Crystal & Space group & Theory & Average Mg vibrational frequency ω$_{av}$ [1/cm] & Average Te vibrational frequency ω$_{av}$ [1/cm] & Average S vibrational frequency ω$_{av}$ [1/cm] \\
\hline
Mg$_{5}$Te$_{4}$S & I$\bar{4}$m2, #119 & r2SCAN+rVV10 & 233 & 94 & 213 \\